formula	space group	theory	result
RbBa2CrBr8	P2/m	r2SCAN+U+rVV10	Bader partial charge averaged over Rb sites 0.89 e; Bader partial charge averaged over Ba sites 1.56 e; Bader partial charge averaged over Cr sites 1.48 e; Bader partial charge averaged over Br sites -0.68 e
CaNi₄B	P6/mmm	r2SCAN	Bader partial charge averaged over Ca sites 1.34 e; Bader partial charge averaged over Ni sites -0.27 e; Bader partial charge averaged over B sites -0.28 e
Ba₂Pt₃ZnSn₄	P-4m2	r2SCAN	Bader partial charge averaged over Ba sites 1.29 e; Bader partial charge averaged over Pt sites -1.28 e; Bader partial charge averaged over Zn sites -0.02 e; Bader partial charge averaged over Sn sites 0.32 e
Ca₅Pd₆Ge₆	Im-3m	r2SCAN	Bader partial charge averaged over Ca sites 1.41 e; Bader partial charge averaged over Pd sites -0.69 e; Bader partial charge averaged over Ge sites -0.48 e
La2AgAuGe2	P-6m2	r2SCAN	Bader partial charge averaged over La sites 1.63 e; Bader partial charge averaged over Ag sites -0.57 e; Bader partial charge averaged over Au sites -1.03 e; Bader partial charge averaged over Ge sites -0.83 e
Sc₄MgRhGa₂	R-3m	r2SCAN	Bader partial charge averaged over Sc sites 1.40 e; Bader partial charge averaged over Mg sites 1.22 e; Bader partial charge averaged over Rh sites -2.19 e; Bader partial charge averaged over Ga sites -2.32 e
Ti₃Cu₂Ga	P4/mmm	r2SCAN	Bader partial charge averaged over Ti sites 1.10 e; Bader partial charge averaged over Cu sites -1.13 e; Bader partial charge averaged over Ga sites -1.03 e
Ti₄Cu₂Ga₅	P2/m	r2SCAN	Bader partial charge averaged over Ti sites 1.15 e; Bader partial charge averaged over Cu sites -0.77 e; Bader partial charge averaged over Ga sites -0.62 e
La₈As₄PSe₃	R-3m	r2SCAN+rVV10	Bader partial charge averaged over La sites 1.64 e; Bader partial charge averaged over As sites -1.75 e; Bader partial charge averaged over P sites -1.81 e; Bader partial charge averaged over Se sites -1.42 e
Sc2Mg3Co2	Cmmm	r2SCAN	Bader partial charge averaged over Sc sites 1.41 e; Bader partial charge averaged over Mg sites 0.21 e; Bader partial charge averaged over Co sites -1.73 e
Ca2BiMnO6	Cmc21	r2SCAN+U	Bader partial charge averaged over Ca sites 1.62 e; Bader partial charge averaged over Bi sites 1.90 e; Bader partial charge averaged over Mn sites 1.95 e; Bader partial charge averaged over O sites -1.18 e
FeAs	P6₃/mmc	r2SCAN	Bader partial charge averaged over Fe sites 0.51 e; Bader partial charge averaged over As sites -0.51 e
NaPbTi₂O₆	C2/c	r2SCAN	Bader partial charge averaged over Na sites 0.90 e; Bader partial charge averaged over Pb sites 1.78 e; Bader partial charge averaged over Ti sites 2.24 e; Bader partial charge averaged over O sites -1.19 e
NaNbF₆	R-3	r2SCAN	Bader partial charge averaged over Na sites 0.92 e; Bader partial charge averaged over Nb sites 3.18 e; Bader partial charge averaged over F sites -0.68 e
Sr₄GeN₄	P2₁/c	r2SCAN	Bader partial charge averaged over Sr sites 1.42 e; Bader partial charge averaged over Ge sites 1.74 e; Bader partial charge averaged over N sites -1.86 e
Sc₃CoPt₂	Cmmm	r2SCAN	Bader partial charge averaged over Sc sites 1.60 e; Bader partial charge averaged over Co sites -1.13 e; Bader partial charge averaged over Pt sites -1.84 e
K2ScSi4O10F	I4/m	r2SCAN	Bader partial charge averaged over K sites 0.88 e; Bader partial charge averaged over Sc sites 2.23 e; Bader partial charge averaged over Si sites 3.34 e; Bader partial charge averaged over O sites -1.66 e; Bader partial charge averaged over F sites -0.80 e
SrAg₃Ni₄O₁₂	Im-3	r2SCAN+U	Bader partial charge averaged over Ag sites 1.28 e; Bader partial charge averaged over Sr sites 1.62 e; Bader partial charge averaged over Ni sites 1.49 e; Bader partial charge averaged over O sites -0.95 e
C12H11Cl2HgNOS	P-1	r2SCAN+rVV10	Bader partial charge averaged over Cl sites -0.49 e
Cr₃(PO₄)₄	Cccm	r2SCAN+U+rVV10	Bader partial charge averaged over Cr sites 2.09 e; Bader partial charge averaged over P sites 3.87 e; Bader partial charge averaged over O sites -1.36 e
Mg₂PdPt₃Si₄	P-4m2	r2SCAN	Bader partial charge averaged over Mg sites 1.66 e; Bader partial charge averaged over Pd sites -0.66 e; Bader partial charge averaged over Pt sites -2.10 e; Bader partial charge averaged over Si sites 0.91 e
Hf3Sn	I4/mmm	r2SCAN	Bader partial charge averaged over Hf sites 0.48 e; Bader partial charge averaged over Sn sites -1.45 e
AuCu3-type PuPb₃	-	r2SCAN	Bader partial charge averaged over Pu sites 1.17 e; Bader partial charge averaged over Pb sites -0.39 e
HfSnTe₃	Pnma	r2SCAN+rVV10	Bader partial charge averaged over Hf sites 1.84 e; Bader partial charge averaged over Sn sites 0.68 e; Bader partial charge averaged over Te sites -0.84 e